Calculated properties

crystal	space group	functional	abs. cross section per particle volume (small sphere in water, 400–700 nm) [μm²/μm³]	abs. cross section per particle volume (small sphere in water, 700–1350 nm) [μm²/μm³]
Pd3AuSn2	#164	r²SCAN	25	4.9
Y6Pd5Ga	#65	r²SCAN	30	7.3